First-principles data

Formula  Space group  Case  Theory  Result
Ca$_3$AgO$_4$  Pm$\bar{3}$m, No. 221  -  r²SCAN  reflectance at 450 nm 4 %; reflectance at 550 nm 1 %; reflectance at 633 nm 14 %; reflectance at 650 nm 25 %
Ba$_2$GaBiO  P2$_1$/m, No. 11  -  r2SCAN+rVV10 shifted to the HSE06 gap  theoretical absorption onset relative to the band gap 0.23 eV; E$_{onset}$ (direct absorption, α = 10/μm) 1.48 eV; α$_{direct}$ at λ = 589 nm 33 per μm; theoretical maximum power conversion efficiency of a 0.5 μm thick solar cell from direct absorption 9.1 %
ordered Mg$_{0.5}$Zn$_{0.5}$Se  I$\bar{4}$2d, No. 122  (110) face, terminated by MgZnSe$_2$ over MgZnSe$_2$  r2SCAN+rVV10  surface energy γ 0.59 J m⁻²
BAs (111)A/trigonal Pr$_2$O$_3$ (0001) interface, coincidence cell 2  -  -  r2SCAN+rVV10  work of separation (WoS) 1.91 J m⁻²; d$_{min}$ (film–substrate) 1.43 Å; dipole-induced potential shift at the interface 0.601 eV
AgAsSe$_2$  P4mm, No. 99  -  r²SCAN  crystallographic density D$_x$ 6.25 g/cm3
MnNi4Zn7  P-1  -  r²SCAN  maximum integrated spin magnetization within an atomic sphere 3.62 μ_B
Cs2Mo7O22  C2/c  -  r²SCAN  n(Cs 5p) per atom summed over filled states 6.0; centre of gravity of the occupied Cs 5p states with respect to the top of the valence band -5.70 eV; n(Mo 4d) per atom summed over filled states 3.4; centre of gravity of the occupied Mo 4d states with respect to the top of the valence band -3.90 eV; n(O 2p) per atom summed over filled states 4.7; centre of gravity of the occupied O 2p states with respect to the top of the valence band -2.30 eV
C18H10Br2N2O4  P21/c  -  r2SCAN+rVV10 shifted to the HSE06 gap  theoretical absorption onset relative to the band gap 0.14 eV; E$_{onset}$ (direct absorption, α = 10/μm) 2.69 eV; α$_{direct}$ at λ = 589 nm 1.2 per μm; theoretical maximum power conversion efficiency of a 0.5 μm thick solar cell from direct absorption 17.5 %